crystal, symmetry, system, functional, remark, result
Sc2Pd4Sn3, "P-3m1, No. 164", -, r2SCAN, -, elastic constant C11 171 GPa; elastic constant C12 105 GPa; elastic constant C13 73.1 GPa; elastic constant C33 209 GPa; elastic constant C44 11.9 GPa; elastic constant C14 17.4 GPa
BaPt3P, "P4/nmm, No. 129", -, r2SCAN, -, elastic constant C11 187 GPa; elastic constant C12 80.6 GPa; elastic constant C13 106 GPa; elastic constant C33 206 GPa; elastic constant C44 53.1 GPa; elastic constant C66 42.5 GPa
HfRh2Zn, Fm-3m, -, r2SCAN, -, EPC constant λ 0.094; 300 K electron mean free path 28.17 nm
TbOsB2, "Pnma, No. 62", -, r2SCAN, -, ε2^inter(3 eV) 13; ε2^inter(5 eV) 10
Cs3YAc2S6, C2/m, -, r²SCAN+rVV10, -, formation energy relative to the convex hull 16 meV atom⁻¹; atomisation energy per atom 4.91 eV/atom; density 4.82 g cm⁻³; formation energy with SOC -2.172 eV/atom
CsAgPS3, "C2/m, No. 12", -, r²SCAN+rVV10, -, E(VB) − E(VB−1) 0.09 eV
ZnCrVO4, Imma, -, r²SCAN+U, "In frozen waves, with the same functional and other k-points, the mode nearest to the one at 1098i cm⁻¹ lies at 881i, so that frequency is doubtful", axial strain εa (%) at a volume strain of 1% 0.31; relative change in lattice constant b (%) for a volume expansion of 1% 0.34; percent change in lattice parameter c per 1% change in volume 0.35
Na3Tb2SbTe6, "C2/m, No. 12", -, r²SCAN+rVV10, -, electron density-of-states effective mass 2.2 m0; effective conduction band density of states (300 K) 8.4e+19 cm^-3; spacing of the two lowest CBs 0.04 eV; hole effective mass mp* 0.98 m0; hole DOS mass mdh 3.3 m0; effective density of states in the valence band at 300 K 1.5e+20 cm^-3
La2YPt, "Pnma, No. 62", -, r2SCAN, -, total DOS at the Fermi energy calculated with SOC 1.04 per eV per atom; cohesive energy with SOC 4.92 eV/atom
FeCo2Ni, "R3m, No. 160", -, LDA, -, mean density of states in a window of roughly ±0.4 eV centred on EF 1.376 states/eV per atom; spin polarization ratio near the Fermi energy -25.17 %; maximum local spin moment 2.050 Bohr magnetons
ordered ZnS0.8Te0.2, "I-4, No. 82", -, SevenNet-0 (machine-learned potential), -, volume 22 Å³/atom
Na2MgThS4, P2/m, -, r2SCAN, -, E(VB) − E(VB−1) 0.08 eV
V3GaO8, "Cm, No. 8", "-3.6% uniaxial strain along [010], other dimensions held", SevenNet-l3i5 (machine-learned potential), -, lowest optical phonon frequency at Γ (imaginary shown as negative) 89.65 cm^-1
Au2Zn2Sb, "I4/mmm, No. 139", -, r2SCAN, -, theoretical band-gap energy 0.0 eV
Ag4Al, "Immm, No. 71", at 10 GPa, HSE06, -, lowest optical phonon frequency at Γ (imaginary shown as negative) 66.48 cm^-1
ordered Ba0.25Sr0.75F2, "Pm-3m, No. 221", Sr-on-Ba antisite defect, r²SCAN with HSE06 band edges, "Its formation energy is below zero at every Fermi level, so either the crystal takes up this defect in bulk, or a competing phase that would limit it isn't listed", "zero-phonon line energy E_ZPL for capture of an electron by the defect with charge +1 6.86 eV; lattice relaxation energy for electron capture by the +1 charge state 2.86 eV; mean phonon energy Eph for capture of an electron by the +1 charge state 47 meV; S (Huang–Rhys, lower bound) for e⁻ capture at q = +1 60.8; classical barrier height Eb for radiationless electron capture at defect charge +1 1.40 eV; peak emission energy Eem for electron capture at charge +1 (if radiative) 4.00 eV"